DFT results

DFT (r2SCAN) gives Ga₄PtIrSc₂ [Amm2] an energy above hull of 12 meV/atom, a cohesive energy of 4.90 eV/atom, a states at Fermi level of 0.49 per eV per atom, an unenhanced Sommerfeld coefficient of 9.20 mJ/(mol K²), a density of 9.35 g/cm³ and a formation energy with spin-orbit coupling of -0.869 eV/atom.

DFT (r2SCAN) gives Cr32N3 [P2/m] an energy above hull of 87 meV/atom, a cohesive energy of 3.66 eV/atom, a states at Fermi level of 0.37 per eV per atom, an unenhanced Sommerfeld coefficient of 30.4 mJ/(mol K²) and a density of 6.54 g/cm³.

DFT (r2SCAN) predicts that PdCuLa₂O₆ [R3̄] has an energy above hull of 7 meV/atom, a cohesive energy of 5.52 eV/atom, a states at Fermi level of 0.20 per eV per atom, an unenhanced Sommerfeld coefficient of 4.8 mJ/(mol K²) and a density of 7.41 g/cm³.

DFT (r2SCAN) gives InAgCa [Imm2] an energy above hull of 0.0 meV/atom, a cohesive energy of 2.91 eV/atom, a states at Fermi level of 0.48 per eV per atom, an unenhanced Sommerfeld coefficient of 3.42 mJ/(mol K²) and a density of 5.83 g/cm³.

DFT (r2SCAN) gives Co₆TaTi₅ [Immm] an energy above hull of 9 meV/atom, a cohesive energy of 5.34 eV/atom, a states at Fermi level of 0.63 per eV per atom, an unenhanced Sommerfeld coefficient of 17.9 mJ/(mol K²), a density of 7.92 g/cm³ and a formation energy with spin-orbit coupling of -0.367 eV/atom.

DFT (r2SCAN) gives NbTa₅C₆ [C2/m] an energy above hull of 5 meV/atom, a cohesive energy of 8.34 eV/atom, a states at Fermi level of 0.28 per eV per atom, an unenhanced Sommerfeld coefficient of 8.0 mJ/(mol K²), a density of 13.3 g/cm³ and a formation energy with spin-orbit coupling of -0.675 eV/atom.

DFT (r2SCAN) predicts that Tl₃Nd [Pm3̄m] (remark: 4f levels left out) has an energy above hull of 0.0 meV/atom, a states at Fermi level of 0.47 per eV per atom, an unenhanced Sommerfeld coefficient of 4.44 mJ/(mol K²), a density of 11.4 g/cm³ and a formation energy with spin-orbit coupling of -0.420 eV/atom. Experimentally, it has a formation enthalpy of -39.82 kcal/mol (AuCu3 type, 298 K, DTA).

DFT (r2SCAN) predicts that Ac5Am [Cmmm] has an energy above hull of 1 meV/atom, a cohesive energy of 3.33 eV/atom, a states at Fermi level of 1.16 per eV per atom, an unenhanced Sommerfeld coefficient of 16.38 mJ/(mol K²), a density of 8.56 g/cm³ and a formation energy with spin-orbit coupling of -0.003 eV/atom.

DFT (r2SCAN) gives Mn2Pd3In [Cmmm] an energy above hull of 23 meV/atom, a cohesive energy of 4.06 eV/atom, a states at Fermi level of 0.30 per eV per atom, an unenhanced Sommerfeld coefficient of 4.20 mJ/(mol K²) and a density of 9.59 g/cm³.

DFT (r2SCAN) gives Li2TaVS4 [P-6m2] an energy above hull of 18 meV/atom, a cohesive energy of 4.84 eV/atom, a states at Fermi level of 0.09 per eV per atom, an unenhanced Sommerfeld coefficient of 1.68 mJ/(mol K²), a density of 5.06 g/cm³ and a formation energy with spin-orbit coupling of -1.388 eV/atom.

r2SCAN+rVV10 gives MnSnTe4 [P2/m] an energy above hull of 55 meV/atom, a cohesive energy of 3.07 eV/atom, a states at Fermi level of 0.48 per eV per atom, an unenhanced Sommerfeld coefficient of 6.78 mJ/(mol K²), a density of 6.41 g/cm³ and a formation energy with spin-orbit coupling of -0.254 eV/atom.

DFT (r2SCAN) predicts that B₁₃N₂ [C2/m] has an energy above hull of 103 meV/atom, a cohesive energy of 6.27 eV/atom, a states at Fermi level of 0.05 per eV per atom, an unenhanced Sommerfeld coefficient of 1.6 mJ/(mol K²) and a density of 2.63 g/cm³. As measured, B13N2 (R-3m) has a density of 2.666 g/cm³.

DFT (r2SCAN) gives Ta5Fe [C2/m] an energy above hull of 55 meV/atom, a cohesive energy of 7.39 eV/atom, a states at Fermi level of 0.83 per eV per atom, an unenhanced Sommerfeld coefficient of 11.70 mJ/(mol K²), a density of 15.78 g/cm³ and a formation energy with spin-orbit coupling of 0.011 eV/atom.

DFT (r2SCAN) predicts that In₇AuSr₂ [P4̄m2] has an energy above hull of 42 meV/atom, a cohesive energy of 2.83 eV/atom, a states at Fermi level of 0.25 per eV per atom, an unenhanced Sommerfeld coefficient of 6.0 mJ/(mol K²), a density of 7.03 g/cm³ and a formation energy with spin-orbit coupling of -0.453 eV/atom.

DFT (r2SCAN) gives Ir₃Ru₂La₂B₄ [Fmmm] an energy above hull of 0.0 meV/atom, a cohesive energy of 6.78 eV/atom, a states at Fermi level of 0.56 per eV per atom, an unenhanced Sommerfeld coefficient of 14.4 mJ/(mol K²), a density of 11.52 g/cm³ and a formation energy with spin-orbit coupling of -0.720 eV/atom.

DFT (r2SCAN) predicts that AlCuHf [P6̄2m] has an energy above hull of 0.0 meV/atom, a cohesive energy of 5.06 eV/atom, a states at Fermi level of 0.28 per eV per atom, an unenhanced Sommerfeld coefficient of 1.98 mJ/(mol K²), a density of 9.28 g/cm³ and a formation energy with spin-orbit coupling of -0.442 eV/atom.

DFT (r2SCAN) gives SnBiAg₂Se₄ [R3m] an energy above hull of 72 meV/atom, a cohesive energy of 2.93 eV/atom, a states at Fermi level of 0.44 per eV per atom, an unenhanced Sommerfeld coefficient of 8.32 mJ/(mol K²), a density of 7.28 g/cm³ and a formation energy with spin-orbit coupling of -0.228 eV/atom.

DFT (r2SCAN) gives Cu₉Mn₃Sm₂P₇ [P6̄] an energy above hull of 0.0 meV/atom, a states at Fermi level of 0.09 per eV per atom, an unenhanced Sommerfeld coefficient of 4.4 mJ/(mol K²), a density of 6.91 g/cm³ and a net moment without 4f moments of 4.81 μB per formula unit.

DFT (r2SCAN) gives GaSc₂YO [P4/mmm] an energy above hull of 88 meV/atom, a cohesive energy of 5.15 eV/atom, a states at Fermi level of 0.67 per eV per atom, an unenhanced Sommerfeld coefficient of 7.90 mJ/(mol K²) and a density of 4.93 g/cm³.

DFT (r2SCAN) predicts that In₅Au₃Ca₂ [Cmc2₁] has an energy above hull of 0.0 meV/atom, a cohesive energy of 3.23 eV/atom, a states at Fermi level of 0.40 per eV per atom, an unenhanced Sommerfeld coefficient of 9.4 mJ/(mol K²), a density of 8.90 g/cm³ and a formation energy with spin-orbit coupling of -0.599 eV/atom.

DFT (r2SCAN) predicts that Pd₃Sc₃Ge₂Si [P6̄2m] has an energy above hull of 0.0 meV/atom, a cohesive energy of 5.09 eV/atom, a states at Fermi level of 0.57 per eV per atom, an unenhanced Sommerfeld coefficient of 12.15 mJ/(mol K²) and a density of 6.90 g/cm³.

DFT (r2SCAN) gives Ga₅Cu₃Y₂ [P4̄m2] an energy above hull of 27 meV/atom, a cohesive energy of 3.92 eV/atom, a states at Fermi level of 0.31 per eV per atom, an unenhanced Sommerfeld coefficient of 7.3 mJ/(mol K²) and a density of 6.91 g/cm³.

r2SCAN+rVV10 predicts that KTe₂I₈ [C2/m] has an energy above hull of 37 meV/atom, a cohesive energy of 1.98 eV/atom, a states at Fermi level of 0.09 per eV per atom, an unenhanced Sommerfeld coefficient of 2.4 mJ/(mol K²), a density of 4.68 g/cm³ and a formation energy with spin-orbit coupling of -0.381 eV/atom.

DFT (r2SCAN) predicts that SnZn₂Y₂ [Cmmm] has an energy above hull of 59 meV/atom, a cohesive energy of 3.46 eV/atom, a states at Fermi level of 0.67 per eV per atom, an unenhanced Sommerfeld coefficient of 7.90 mJ/(mol K²), a density of 6.35 g/cm³ and a formation energy with spin-orbit coupling of -0.575 eV/atom.